DFT results

YPO4 [P21/c], holes by r2SCAN + SOC (remark: The holes are so heavy that they may hop rather than move in bands, which the calculation assumes) -> Seebeck coefficient at 300 K (doping 1e+18 per cm³) 732 μV/K, Seebeck coefficient at 300 K (doping 1e+19 per cm³) 533 μV/K, Seebeck coefficient at 300 K (doping 1e+20 per cm³) 336 μV/K, Seebeck coefficient at 300 K (doping 1e+21 per cm³) 141 μV/K
rhombohedral CaMgS₂ [No. 166], hole carriers by r2SCAN + SOC -> Seebeck coefficient at 300 K (doping 1e+18 per cm³) 472 μV/K, Seebeck coefficient at 300 K (doping 1e+19 per cm³) 280 μV/K, Seebeck coefficient at 300 K (doping 1e+20 per cm³) 130 μV/K, Seebeck coefficient at 300 K (doping 1e+21 per cm³) 68 μV/K